Computed values

We ran sX-LDA on PdCuSn2 (Fm-3m, cubic) and found that its electronic density of states near the Fermi level (within about 0.2 eV) is 0.395 states/eV per atom and its average vF is 11.57 10⁵ m/s. When Cu2CdGeTe3Se (Cm, monoclinic) is calculated with r2SCAN+rVV10, the phonon band center is 128 cm^-1, the ΘD from the first moment of the phonon DOS is 246 K, the maximum phonon gap is 21 cm^-1, the zero-point energy (ZPE) is 23.8 meV atom⁻¹ and the specific isochoric heat capacity cv at T = 298 K is 0.248 J/(g K).